First-principles data

Crystal; Symmetry; System; Functional; Remark; Result
K2Li2NpSe4; No. 12; -; r2SCAN+rVV10; -; "conduction-band density-of-states effective mass 11 m_0; effective density of states for electrons at T = 300 K 9.1e+20 per cm³; gap to the next-higher conduction band in the same spin channel 0.01 eV; effective mass of holes 1.9 m_0; effective hole mass for density of states calculations 2.0 m_0; effective density of states for holes at T = 300 K 7.2e+19 per cm³"
SrBe3O4; P-62c; Li on Sr's site; DD-RSH-CAM; further charges may be stable; "(0/-) level relative to the valence band maximum 2.59 eV; (0/-) level's depth below the conduction band minimum 5.12 eV"
Ir5MnRu2; No. 139; -; r²SCAN; -; "ρ × λ (worst axis) 13.7 ×10⁻¹⁶ Ω m²; spin polarization of the current 23 %"
CoHfN3Y; No. 62; -; r²SCAN; the magnetic order is undecided; net magnetization 0.00 Bohr magnetons per atom
perovskite O3RhTb; -; -; r2SCAN shifted to the HSE06 gap; -; "n (E ∥ a, λ = 589 nm) 2.90; b-axis refractive index at 589 nm 2.70; nc(589 nm) 2.79"
InSe3; No. 1; -; r2SCAN+rVV10; -; "energy above the ground-state hull 85 meV/atom; cohesive energy 3.02 eV atom⁻¹; mass per unit volume 5.08 g/cm^3"
C14H12F4Br2N2; No. 14; -; rVV10; -; B0 13 GPa
Ga4Sb2SeSn; No. 121; Sb(Se); r2SCAN+rVV10 with HSE06 band edges; -; "(0/-) level relative to the valence band maximum 0.02 eV; (0/-) level's depth below the conduction band minimum 0.65 eV"
C10H12As2O8S2; P-1; -; rVV10; doubtful; CBM effective mass 1.33 m_0
AlCa2O6V; No. 12; -; r2SCAN shifted to the HSE06 gap; -; "refractive index at 589 nm at 3° to the c axis 2.52; b-axis refractive index at 589 nm 2.53; refractive index at 589 nm nearly parallel to a* 2.53"
HfNb6Ti; No. 65; -; r²SCAN; -; "average partial charge on hafnium by Bader partitioning 0.61 e; average partial charge on titanium by Bader partitioning 0.88 e; average partial charge on niobium by Bader partitioning -0.25 e"
BiFe2PaO8; I-4m2; -; r2SCAN+U; -; "N_6s(EF) of Bi in states/(eV·Bi atom) 0.057; N_6p(EF) of Bi in states/(eV·Bi atom) 0.001; N_3d(EF) of Fe in states/(eV·Fe atom) 0.048; N_6d(EF) of Pa in states/(eV·Pa atom) 0.007; N_5f(EF) of Pa in states/(eV·Pa atom) 0.072; N_2p(EF) of O in states/(eV·O atom) 0.064"
Ga2LaPt2Zn; No. 164; -; r²SCAN; -; "shortest Pt–Ga distance 2.51 Å; shortest Zn–Ga distance 2.83 Å; shortest La–Pt distance 3.28 Å"
barium trisulfide; No. 113; (101) face, terminated by S over Ba; r2SCAN+rVV10; -; surface energy σ 0.51 J/m^2
NiRuSnZn; No. 216; -; r²SCAN; -; "Ni 3d orbital occupancy per atom 9.0; nickel 3d band centre (filled states only, Fermi level at zero) -2.12 eV; Ru 4d orbital occupancy per atom 7.9; ruthenium 4d band centre (filled states only, Fermi level at zero) -2.43 eV; Zn 3d orbital occupancy per atom 10; zinc 3d band centre (filled states only, Fermi level at zero) -7.73 eV"
Au2BaGeS4; No. 20; -; r²SCAN; -; E_f -0.89 eV atom⁻¹